First-principles data

[GGA-PBEsol] TiMo2SiN2 (P4mm): unit cell volume (6 atoms) = 70.89 Å³, volume per atom = 11.82 Å³
[LDA] NbPd (Pmma, #51): volume of the unit cell = 62.51 Å³, number of atoms in the cell = 4
[r²SCAN] Au₂Sn₃ (P6₃/mmc, #194): unit-cell volume (Z = 2) = 243.3 Å³
[GGA-PBEsol] NbW₂CN₂ (Amm2, #38): unit-cell volume (Z = 2) = 123.9 Å³, volume per atom = 10.32 Å³